| formula | symmetry | theory | maximum integrated spin magnetization within an atomic sphere [μB] |
|---|---|---|---|
| rubidium mercury fluoride (Rb4HgF7) | C2/m | r²SCAN | 0.32 |